DFT results

At the r²SCAN level, Sr(SCN)2 (C2/c) shows a volume of the conventional unit cell (Z = 4) of 538.2 Å³. According to PBE+U, V7ZnO12 (P-1) has a unit cell volume (20 atoms) of 211.0 Å³. According to GGA-PBE, GaAlP2 (R3m) has a unit cell volume (hexagonal axes) of 250.4 Å³ and a number of formula units Z of 3. According to DFT-LDA, MnSe (P6_3/mmc) has a unit cell volume (Z = 2) of 69.13 Å³.